Formula, Space group, Case, Theory, Remark, Surface energy γ [J m-2]
O4PbZr, I4_1/a, (114) surface plane, DFT (r2SCAN), -, 1.23
BaGeSe4Zn, Ama2, "(010) surface plane, top layer half a layer of Ba, then Se", r2SCAN+rVV10, -, 0.53
CsHSe, R3m, "(11-20) surface plane, 14.0 Å slab", hybrid DFT (HSE06), doubtful: it includes the strain energy of another functional's geometry, 0.16
AgO6ScTe2, P-3m1, (10-13) surface plane, DFT (r2SCAN), may be polar, 0.36
SrMg2Pt, R3m, "(11-20) surface, 11.5 Å film", vdW-DF3-opt1, doubtful: it includes the strain energy of another functional's geometry, 0.79
NpH2, Fm-3m, "(110) surface, ending in NpH2 over NpH2", DFT (r2SCAN), -, 1.04
HfZn4Zr, Immm, "(100) surface plane, 4.3 Å slab", DFT (r2SCAN), -, 1.65
Ac3InN, Pm-3m, (310) surface, DFT (r2SCAN), perhaps lowered by a distortion, 0.82
Bi2MnTe4, R-3m, (0001) surface, r2SCAN+rVV10, -, 0.15
CuGeO3 (copper germanate), P2_1/c, "(100) surface plane, top layer half a layer of O, then half a layer of Ge, half a layer of O and O", DFT (r2SCAN), -, 0.62
Ti2C (dititanium carbide), R-3m, (10-17) surface plane, DFT (r2SCAN), -, 2.16
OsB4, P42/nmc, (110) surface, DFT (r2SCAN), -, 2.63
Au3Sn2Sb, C2/c, "(100) surface, 10.2 Å film", DFT (PBEsol), -, 0.42
Ag5Cu4, I4/mmm, "(101) surface, 11.3 Å film", BEEF-vdW, doubtful: it includes the strain energy of another functional's geometry, 1.00
INaO6Pb2, P2_1/c, "(100) surface plane, top layer half a layer of Na, then O", DFT (r2SCAN), -, 0.46
CuGeNO, Pmc2_1, "(010) surface plane, 6.7 Å slab", DFT (r2SCAN), -, 1.34